DFT results

Within HSE06 + spin-orbit coupling, holes in gamma0-Li2MgSiO4 (remark: The holes are so heavy that they may hop rather than move in bands, which the calculation assumes) is found to have a largest ratio of power factor to scattering time at 300 K of 13 ×10¹⁰ W/(m K² s), a largest ratio of power factor to scattering time at 600 K of 14 ×10¹⁰ W/(m K² s) and a largest ratio of power factor to scattering time at 900 K of 14 ×10¹⁰ W/(m K² s).

Mobile electrons in GaAlTe3 [Cc, #9] was studied in r²SCAN + spin-orbit coupling (remark: The undoped crystal's own electrons and holes change the coefficient by 10 μV/K or more up to 10¹⁸ per cm³ at 900 K, and the second set's often at heavier doping and lower temperature too. Those values hang on the gap, and on giving electrons and holes the same relaxation time. r2SCAN usually makes a gap too narrow. HSE06 gives these bands a gap of 1.23 eV), where its largest ratio of power factor to scattering time at 300 K equals 4.3 ×10¹⁰ W/(m K² s), its largest ratio of power factor to scattering time at 600 K equals 15 ×10¹⁰ W/(m K² s) and its largest ratio of power factor to scattering time at 900 K equals 31 ×10¹⁰ W/(m K² s).

Within r²SCAN + spin-orbit coupling, electrons in Sb4O5Br2 [P21/c] is found to have a maximum power factor divided by relaxation time at 300 K with a Seebeck coefficient magnitude of at least 100 μV/K of 4.7 ×10¹⁰ W/(m K² s).

Within HSE06 + spin-orbit coupling, mobile electrons in Sr5Sn3 [I4/mcm, #140] is found to have a largest ratio of power factor to scattering time at 600 K of 11 ×10¹⁰ W/(m K² s) and a largest ratio of power factor to scattering time at 900 K of 18 ×10¹⁰ W/(m K² s).